DFT results

r²SCAN run on Al₃Cu₂FeZrHf₂ [Amm2] finished: atomic volume = 16 A^3/atom
r²SCAN run on Y₇Ir₆ intermetallic [P4/mmm] finished: atomic volume = 22 A^3/atom
r²SCAN run on CoGaCr4S8 [F-43m] finished: atomic volume = 18 A^3/atom
MACE-MPA-0 (machine-learned potential) run on barium zinc oxide Ba₃ZnO₄ [Amm2] finished: atomic volume = 23 A^3/atom
r²SCAN run on YTiFe₁₀ intermetallic [Pmmm] finished: atomic volume = 14 A^3/atom
r²SCAN run on InNb₀.₉Ta₀.₁O₄ [P2/c], random-alloy phase finished: atomic volume = 12 A^3/atom
r²SCAN run on ordered Na₀.₃₇₅Li₀.₆₂₅Cl [R3̄m] finished: atomic volume = 19 A^3/atom
r²SCAN run on Ca₂AuGa₇ intermetallic [P4̄m2] finished: atomic volume = 20 A^3/atom